Calculated properties

Ta2Pt9In [P4/mmm] by r²SCAN => mean Ta Bader volume 11.7 Å³, mean Pt Bader volume 17.0 Å³, mean In Bader volume 13.5 Å³
tetragonal Rh2MgAs [P4/mmm, No. 123] by r²SCAN => mean Mg Bader volume 4.9 Å³, mean Rh Bader volume 18.0 Å³, mean As Bader volume 16.2 Å³
orthorhombic AgSb5O13 [Cmcm, No. 63] by r²SCAN => mean Ag Bader volume 21.8 Å³, mean Sb Bader volume 9.0 Å³, mean O Bader volume 13.6 Å³
Mg2In [Immm] by r²SCAN => mean Mg Bader volume 10.1 Å³, mean In Bader volume 47.6 Å³